- Zr-Au-Al-Ga compound Zr₄Au₄Al₃Ga (space group P4̄3m): LDA mean electron mass 0.33 electron masses